We ran PBEsol+D3 on hexagonal ordered AlTe0.5Se0.5 in P-6m2 and found that its average electron effective mass is 0.52 m_e.
We ran r2SCAN+rVV10 on rhombohedral thallium bismuth ditelluride in R-3m and found that its average electron effective mass is 0.15 m_e.
We ran MS-B86bl on triclinic WSeBr2I2 in P1 (remark: doubtful) and found that its average electron effective mass is 1.73 m_e.
When monoclinic aluminum orthoniobate (uniaxial ε_[010] = +1.6%, ε_⊥ = 0) is calculated with PBEsol (remark: doubtful), the average electron effective mass is 1.29 m_e.
We ran TASK on trigonal ordered Sc0.25Ga0.25Al0.5N in P3m1 and found that its average electron effective mass is 0.89 m_e.
We ran r2SCAN+rVV10 on monoclinic BiAs3Se6 in P21/m and found that its average electron effective mass is 0.27 m_e.
We ran SOGGA11 on tetragonal ordered BeSn0.5Ge0.5P2 in I-4 (remark: doubtful) and found that its average electron effective mass is 0.29 m_e.
When K2La2SnS6 in C2/m is calculated with r2SCAN+rVV10, the average electron effective mass is 0.92 m_e.
We ran r2SCAN on tetragonal GdSb2O4Cl in P4/mmm and found that its average electron effective mass is 0.29 m_e.
When orthorhombic Rb2NiCo2S4 in Fmmm is calculated with r2SCAN, the average electron effective mass is 6.70 m_e.
We ran r2SCAN on rhombohedral NaSrSCl in R3m and found that its average electron effective mass is 0.38 m_e.
We ran r2SCAN on monoclinic Cu2MgSiSeSTe2 in Cm and found that its average electron effective mass is 0.22 m_e.
We ran BLYP+D3 on monoclinic Mg2SnZnO4 in P2/m (at a pressure of 4 GPa) and found that its average electron effective mass is 0.70 m_e.
When HfCl4 in C2/c is calculated with r2SCAN+rVV10, the average electron effective mass is 2.30 m_e.
When Cs2MgMnH6 in P-3m1 is calculated with r2SCAN, the average electron effective mass is 1.70 m_e.
We ran PBEsol on MgCaZn3O5 in Imm2 and found that its average electron effective mass is 0.26 m_e.